Computed values

Compound & Symmetry & Functional & Elastic modulus c11 [GPa] & Elastic modulus c12 [GPa] & Elastic modulus c13 [GPa] & Elastic modulus c22 [GPa] & Elastic modulus c23 [GPa] & Elastic modulus c33 [GPa] \\
\hline
C₁₆H₁₀ClN₃O₂Zn & P2₁/m, monoclinic & r2SCAN+rVV10 & 37.9 & 19.9 & 15.9 & 138 & 11.5 & 21.6 \\